* BaGeTeO₆ (P6̄c2): r2SCAN bulk elastic modulus 106 GPa